First-principles data

crystal  space group  theory  mean atoms-in-molecules (AIM) basin volume for Sc [Å^3]  mean atoms-in-molecules (AIM) basin volume for Mg [Å^3]  mean atoms-in-molecules (AIM) basin volume for Rh [Å^3]  mean atoms-in-molecules (AIM) basin volume for P [Å^3]
tetragonal MgP2Rh5Sc  P4/mmm, #123  DFT (r2SCAN)  10.6  5.2  17.8  13.5